{"compound": "orthorhombic VTiMo₂O₈", "space_group": "Cmmm", "method": "HISS", "remark": "not the ground state", "volume of the conventional unit cell (24 atoms) [Å³]": 250.0, "volume per atom [Å³]": 10.41}
{"compound": "NiSiS", "space_group": "Pca21", "method": "r2SCAN", "cell volume (12 atoms) [Å³]": 167.4}